r²SCAN+rVV10 run on rhombohedral SnMgTe2 (space group R-3m) finished: unit cell volume (hexagonal axes) = 696.7 Å³, number of formula units Z = 6
r²SCAN+rVV10 run on monoclinic Bi5RbTe8 (space group C2/m) finished: volume of the conventional unit cell (Z = 2) = 1057 Å³
r²SCAN+SOC run on alpha-tantalum finished: cell volume = 36.09 Å³, number of atoms in the cell = 2, volume per atom = 18.05 Å³
DFT-r2SCAN run on rhombohedral NiSi4P3 (space group R3m) finished: cell volume V (hexagonal axes, 24 atoms) = 426.7 Å³
DFT-r2SCAN run on brannerite-type ZnV2O6 (space group C2/m) finished: cell volume (Z = 2) = 200.5 Å³
DFT-PBEsol run on tetragonal GaB4As4Sb (space group I-4) finished: unit-cell volume (Z = 2) = 319.9 Å³
MACE-MPA-0 (machine-learned potential) run on monoclinic Cu2C2N2TeS (space group Pm) finished: volume of the unit cell = 167.1 Å³, number of formula units Z = 1, volume per atom = 20.89 Å³
r²SCAN+U run on orthorhombic TaCoSr3O7 (space group Fmm2) finished: cell volume V = 651.8 Å³, number of formula units Z = 4
PET-OMat-S (machine-learned potential) run on trigonal Nb5Ta3N8 (space group P3m1) finished: cell volume V = 176.8 Å³, number of formula units Z = 1
DFT-r2SCAN run on cubic AlAuScLi (space group F-43m) finished: volume of the conventional unit cell (16 atoms) = 262.1 Å³
DFT-PBEsol run on rhombohedral Zr5C2N3 (space group R-3m) finished: cell volume (hexagonal axes) = 365.9 Å³, number of atoms in the cell = 30
DFT-r2SCAN run on half-Heusler BiNiY finished: cell volume V = 268.3 Å³, number of formula units Z = 4
DFT (LDA) run on trigonal Mg2CaSb2 (space group P-3m1) finished: unit cell volume = 135.8 Å³, number of formula units Z = 1, volume per atom = 27.16 Å³
PET-MAD-S 1.6 (machine-learned potential) run on trigonal Ag2LaSrAs2 (space group P-3m1) finished: unit-cell volume (Z = 1) = 147.0 Å³
DFT-PBEsol run on cubic Ru3ZrC (space group Pm-3m) finished: unit cell volume (Z = 1) = 66.27 Å³
PET-OMat-S (machine-learned potential) run on monoclinic Sn2SSe3 (space group C2) (remark: doubtful: it relaxed to a cell whose proportions differ from the given one's by over 8%) finished: unit cell volume = 804.8 Å³, number of formula units Z = 4
DFT-r2SCAN run on orthorhombic aluminum tungstate finished: volume of the conventional unit cell (Z = 4) = 1048 Å³
DFT-PBEsol run on orthorhombic BaZnF4 (barium zinc fluoride) (space group Cmc21) finished: cell volume V (24 atoms) = 354.0 Å³
DFT-r2SCAN run on orthorhombic Pt2Ca2Sr (space group Cmc21) finished: unit-cell volume = 538.4 Å³, number of atoms in the cell = 20
MACE-MPA-0 (machine-learned potential) run on cubic SnZr3Ba4O12 (space group Im-3m) finished: cell volume V (Z = 2) = 609.4 Å³
r²SCAN+rVV10 run on monoclinic CuLuTe2 (space group P2/m) finished: conventional cell volume = 212.7 Å³, number of formula units Z = 2, volume per atom = 26.59 Å³
DFT-r2SCAN run on orthorhombic La3SrSbSe4 (space group Pnma) finished: cell volume = 1125 Å³, number of atoms in the cell = 36
DFT-r2SCAN run on B2Al2AsSb3 (space group Fmm2) finished: volume of the unit cell (32 atoms) = 709.3 Å³
r²SCAN+rVV10 run on rhombohedral CdLi4P2 (space group R3m) finished: unit-cell volume (hexagonal axes) = 322.3 Å³, number of formula units Z = 3
DFT-HSE06 run on Ca2ScAsO6 (space group R-3) finished: cell volume (hexagonal axes) = 335.4 Å³, number of atoms in the cell = 30
SevenNet-l3i5 (machine-learned potential) run on tetragonal Ta2ZnTiLa2O2 (space group P-4m2) finished: volume of the unit cell = 180.1 Å³, number of formula units Z = 1
MACE-MPA-0 (machine-learned potential) run on monoclinic TiSi3O8 (space group C2/m) finished: volume of the conventional unit cell = 207.0 Å³, number of formula units Z = 2
DFT-HSE06 run on monoclinic Cu3VO4 (copper(I) vanadate) (space group C2/c) finished: volume of the conventional unit cell = 394.2 Å³, number of formula units Z = 4
rev-vdW-DF2 run on orthorhombic Pt3Ti3GeSi2 (space group Imm2) finished: volume of the unit cell (Z = 2) = 311.0 Å³, volume per atom = 17.28 Å³
SevenNet-l3i5 (machine-learned potential) run on hexagonal W3Ta4 (space group P6/mmm) finished: cell volume V (Z = 1) = 126.2 Å³
rev-vdW-DF2 run on monoclinic ordered AgInSe0.5S1.5 (space group C2) finished: volume of the unit cell = 407.7 Å³, number of atoms in the cell = 16
DFT-PBE run on tetragonal ordered Sn0.5Ge0.25Si0.25 (space group P-4m2) finished: unit cell volume (4 atoms) = 115.5 Å³, volume per atom = 28.89 Å³